Calculated properties

bilayer Ta3IrSe8; r2SCAN+rVV10 (remark: this method failed a lab check: work of separation); work of separation W_sep 0.337 J m⁻²
amorphous Al0.3Si0.3Y0.26P0.14O1.79; r2SCAN+rVV10 (remark: a learned potential made the glass); Cahill-Pohl minimum thermal conductivity at 300 K 1.1 W/(m K); high-temperature limit of the Cahill-Pohl minimum thermal conductivity 1.2 W/(m K); v_L 5.79 km/s; S-wave velocity 3.19 km/s
rhombohedral Sc2BiTe [R3m, rhombohedral]; r2SCAN+rVV10; absorption cross section per particle volume (C_abs/V) for a small sphere immersed in water, 400 to 700 nm 12 μm²/μm³; absorption cross section per particle volume (C_abs/V) for a small sphere immersed in water, 700 to 1350 nm 5.7 μm²/μm³
orthorhombic Sm4O4Se3 [Amm2, orthorhombic]; r2SCAN meta-GGA; electron polaron coupling constant α 1.37; electron polaron binding energy 50 meV; polaron-renormalized electron effective mass 0.35 m_e; Fröhlich coupling constant α for holes 1.86; polaronic binding energy of a hole 63 meV; hole polaron effective mass 1.2 m_e
Ca7Pt2Au2 [Imm2]; r2SCAN meta-GGA; shear modulus G 16.8 GPa; tensile modulus 44.8 GPa; Poisson coefficient 0.33; volumetric mass density 5.93 g/cc; K 44.3 GPa; elastic anisotropy index Aᵁ 0.85
orthorhombic MoO2F2 [Pmc21, orthorhombic]; r2SCAN+rVV10 (remark: has imaginary modes; without LO-TO splitting); highest Γ-point phonon frequency 1030 cm-1
monoclinic Zr3Sn2Se8 [C2/m, monoclinic], Nb dopant on a Zr site (Nb_Zr), site 4h at 0 0.26 0.5, in the growth that favours it most; r2SCAN+rVV10 with HSE06 band edges; formation energy at the VBM for charge state +1 0.12 eV; formation energy at the VBM for charge state 0 0.60 eV; formation energy at the VBM for charge state -1 1.31 eV
orthorhombic HfZrCo [Ima2, orthorhombic]; r2SCAN meta-GGA; Hf–Co nearest-neighbor distance 2.69 Å; Zr–Co nearest-neighbor distance 2.70 Å
β-SnS [Cmcm, orthorhombic]; r2SCAN+SOC (remark: The undoped crystal's own electrons and holes change the coefficient by 10 μV/K or more up to 10¹⁸ per cm³ at 600 K and up to 10¹⁹ at 900 K, and the second set's often at heavier doping and lower temperature too. Those values hang on the gap, and on giving electrons and holes the same relaxation time. r2SCAN usually makes a gap too narrow. HSE06 gives these bands a gap of 0.55 eV); undoped conductivity σ divided by scattering time τ at 300 K 0.0041 ×10¹⁸ per Ω m s; undoped conductivity σ divided by scattering time τ at 600 K 0.22 ×10¹⁸ per Ω m s; undoped conductivity σ divided by scattering time τ at 900 K 1.1 ×10¹⁸ per Ω m s
monoclinic Hg2PuF8 [C2, monoclinic]; r2SCAN meta-GGA; E above hull 34 meV atom⁻¹; cohesive energy 3.64 eV atom⁻¹; volumetric mass density 8.00 g/cc; formation energy per atom including spin-orbit coupling -2.620 eV atom⁻¹
tetragonal MnPd2Ag [I4/mmm, tetragonal]; r2SCAN meta-GGA; ε″ (interband, 3 eV) 12; ε″ (interband, 5 eV) 4.9
hexagonal RhAuZn [P63/mmc, hexagonal]; r2SCAN meta-GGA; worst-axis ρ_0λ 29.2 ×10⁻¹⁶ Ω m²
SrZn3 [Pmmn]; r2SCAN meta-GGA; CIELAB lightness L* 86; CIE 1976 a* coordinate -1; yellowness (b*) 12; C* (CIELAB color) 12
Ge2Sb4SeTe7 [Pm], +1.12% shear strain between [010] and [001]; r2SCAN+rVV10; theoretical E_g^dir 0.300 eV
orthorhombic Ca2Pd2Hg [Immm, orthorhombic]; r2SCAN meta-GGA; partial DOS of Ca 3d states at E_F per eV and Ca atom 0.35; partial DOS of Pd 4d states at E_F per eV and Pd atom 0.12; partial DOS of Hg 5d states at E_F per eV and Hg atom 0.018
ScHfZr4 [Immm]; r2SCAN meta-GGA; density of states at the Fermi level with spin-orbit coupling 0.50 per eV per atom; cohesive energy including spin-orbit coupling 5.43 eV atom⁻¹
Ir8Cu [I4/mmm]; r2SCAN meta-GGA; worst-axis ρ_0λ 8.98 ×10⁻¹⁶ Ω m²
rhombohedral Cr2PdC [R3m, rhombohedral]; r2SCAN meta-GGA; absorption cross section per particle volume (C_abs/V) for a small sphere immersed in water, 400 to 700 nm 14 μm²/μm³; absorption cross section per particle volume (C_abs/V) for a small sphere immersed in water, 700 to 1350 nm 4.1 μm²/μm³
orthorhombic Li2(NH3BH3)(BH4)2 [Pnma, orthorhombic]; r2SCAN meta-GGA; ΔE_f -0.3 eV atom⁻¹
BaAgP(10-10) covered by InAs(110), coincidence cell 2; r2SCAN+rVV10 with HSE06 band edges; valence band offset of the film with respect to the substrate -0.765 eV; conduction band offset of the film with respect to the substrate -1.21 eV
Pd(111)/TiO2(100) (rutile type); r2SCAN+rVV10; equilibrium interface separation d_eq 1.94 Å
Bi5Ge2O12 [C2/m]; r2SCAN meta-GGA; average volume of bismuth atoms by Bader partitioning 17.6 Å3; average volume of germanium atoms by Bader partitioning 6.4 Å3; average volume of oxygen atoms by Bader partitioning 13.6 Å3
Pd2NiTe2 [Ibam], (010) surface, 22.5 Å film; HSE06 hybrid DFT (remark: doubtful: it includes the strain energy of another functional's geometry); surface energy γ 0.2 J m⁻²
ZnCr2O4 [Fd-3m]; MS2; lattice constant a 8.312 Å; vs lab value: a = 8.33 Å (H1_1 (spinel type), diffraction)